Formula & Symmetry & Method & Remark & Result \\
\hline
Ni₄Fe₅Mn & Pmmm & DFT-LDA & doubtful; another spin order may be lower & magnetic moment per formula unit 11.04 μB \\
Ge₁₂O₃N₁₄ & Cm & r²SCAN+rVV10 & - & magnetic moment per formula unit 0.00 μB \\
MnCs₂F₂I₄ & I4/mmm & GAM & another spin order may be lower & magnetic moment 3.1 μB per formula unit \\
PNH₃Cl₃ & Pmn2₁ & r²SCAN+D4 & - & total magnetic moment per formula unit 0.00 μB \\
ZrAg₃TeI₅ & Cm & r²SCAN+rVV10 & - & net magnetic moment per formula unit 0.00 μB \\
V₃S₄ (trivanadium tetrasulfide) & C2/m & DFT (PBEsol) & other calculations of this phase find no net moment & total magnetic moment 1.79 μB per formula unit \\
ScMo₇P₁₆O₅₆ & P1̄ & r²SCAN+U & the magnetic order is undecided & net magnetic moment 13.00 μB/formula unit \\
Cu₂O₅Se & C2/m & r²SCAN+rVV10 & - & magnetic moment 0.00 μB per formula unit \\
Al₃Zn₂F₁₃ & R3̄m & DFT (PBE) & - & net moment 0.00 μB/formula unit \\
CsHf₂P₃O₁₂ & R3̄c & DFT (r2SCAN) & - & magnetic moment 0.00 μB per formula unit \\
SnSr₃I₂ & C2/c & r²SCAN+rVV10 & - & total magnetic moment per formula unit 0.00 μB \\
Hf₂YN₃ & P6₃/mmc & DFT (r2SCAN) & - & net magnetic moment 0.00 μB/formula unit \\
BiRb₃O₄ & Pmn2₁ & r²SCAN+rVV10 & - & total spin moment 0.00 μB/formula unit \\
MnY₂Mg₃ & P4/mmm & DFT (PBEsol) & another spin order may be lower & net moment 3.26 μB per formula unit \\
AuBF₄ & Ccc2 & DFT (r2SCAN) & - & magnetic moment 0.00 μB per formula unit \\
CoFeHf₆ & Amm2 & DFT (r2SCAN) & - & net magnetic moment 0.00 μB per formula unit \\
CrKBr₃ & Pm3̄m & DFT (PBEsol) & another spin order may be lower & magnetic moment 4.0 μB/formula unit \\
Ge3Te4 & R-3m & vdW-DF3-opt2 & - & net magnetic moment 0.00 μB per formula unit \\
TiPS3 & R-3 & DFT (r2SCAN) & another spin order may be lower & total spin moment 0.98 μB/formula unit \\
PrKS₂ & R3̄m & DFT (r2SCAN) & other calculations of this phase find no net moment & net magnetic moment 2.0 μB per formula unit \\
MnS & Cmc21 & vdW-DF-cx & - & net magnetic moment per formula unit 0.00 μB \\
MgCr2O4 & Cmcm & r²SCAN+D4 & in its own antiferromagnetic order & magnetic moment per formula unit 0.00 μB \\
CoLi₂OF₃ & C2/m & PBE+U & - & net moment per formula unit 0.00 μB \\
AuSbTe & C2/m & r²SCAN+rVV10 & - & net moment per formula unit 0.00 μB \\
ilmenite NiTiO3 & R-3 & LDA+U & other calculations of this phase find no net moment & total spin moment 2.0 μB/formula unit \\
PbTi₂N & P6₃/mmc & DFT (r2SCAN) & - & net magnetic moment per formula unit 0.00 μB \\
VLiO₂ & I4₁/amd & r²SCAN+U & - & net moment per formula unit 0.00 μB \\
Ni₂RhSc & P4/mmm & PBEsol+SOC & - & total magnetic moment 0.74 μB per formula unit \\
CaGa2Sb2O7 & R32 & r²SCAN+rVV10 & - & total spin moment 0.00 μB/formula unit \\
L21 SnCo₂V & - & hybrid DFT (HSE06) & - & net magnetic moment per formula unit 3.01 μB \\
FeScBi₂O₆ & R3 & DFT (PBEsol) & another spin order may be lower & magnetic moment 5.0 μB/formula unit \\
CrMn₃Te₄ & P6₃/mmc & r²SCAN+rVV10 & - & magnetic moment 4.0 μB per formula unit \\